- CLi2N2 (I4/mmm, no. 139): DD-r2SCANH DD-r2SCANH minimum direct gap minus fundamental gap 0.00 eV